DFT results

1. La2PtAgZn4 (Amm2): optB88-vdW unit cell volume 323.0 Å³, number of atoms in the cell 16
2. tetragonal MgMoPd6 (P4/mmm): LAK unit cell volume 128.6 Å³, number of formula units Z 1, volume per atom 16.07 Å³